First-principles data

compound  space group  functional  result
zircon-type YAsO$_4$  -  optB86b-vdW  unit-cell volume 316.1 Å³; number of formula units Z 4
AgCuMnSiTe$_4$  I-4  HSEsol  unit-cell volume (Z = 2) 451.7 Å³
Rb2AgVS4  Fddd  vdW-DF2  unit-cell volume (64 atoms) 1940 Å³
Y$_2$CS  R-3m  vdW-DF3-opt1  unit-cell volume (hexagonal axes) 221.8 Å³; number of atoms in the cell 12; volume per atom 18.49 Å³
Zr$_2$TiCN$_2$  P3m1  PET-OMAD-S (machine-learned potential)  unit-cell volume (Z = 1) 67.43 Å³
Sc$_3$CoNi$_2$Sb$_3$  I-4m2  r²SCAN  unit-cell volume 337.7 Å³; number of formula units Z 2
Y$_2$HfTiO$_7$  Cm  MACE-MPA-0 (machine-learned potential)  unit-cell volume 573.7 Å³; number of formula units Z 4
chalcopyrite CuInS2  I-42d  PET-OMat-S (machine-learned potential)  unit-cell volume (Z = 4) 347.6 Å³
AgLi$_3$H$_8$N$_4$  I-4  PBEsol  unit-cell volume 263.8 Å³; number of atoms in the cell 32
GdY3Ir6Ga2  R3m  HSE06  unit-cell volume (hexagonal axes) 641.1 Å³; number of formula units Z 3
GaVC2  P63mc  PET-OMat-S (machine-learned potential)  unit-cell volume 98.09 Å³; number of formula units Z 2
Al3BN3Sb  Amm2  r²SCAN  unit-cell volume 211.1 Å³; number of atoms in the cell 16